Simulation summary

DFT-r2SCAN predicts that paracostibite (CoSbS) (absolute temperature 600 K) has a median mean free path of heat-carrying phonons of 50 nm, a κ-weighted median phonon speed of 3.1 km s⁻¹ and a κ-weighted median phonon relaxation time of 15 ps.
r²SCAN+U predicts that BiCr3(BO3)4 [R32] (at 300 K) has a median mean free path of heat-carrying phonons of 23 nm, a κ-weighted median phonon speed of 2.8 km s⁻¹ and a κ-weighted median phonon relaxation time of 11 ps.